- MoRu3Al2(110) (P4/mmm, No. 123), slab thickness = 6.3 Å: PET-OMAD-S (machine-learned potential) surface energy γ 2.55 J/m2
- corundum-type In2O3 (R-3c): r2SCAN+U ΔHf -1.92 eV atom⁻¹; vs experimental value: formation enthalpy -925.92 kJ/mol (α, 298 K)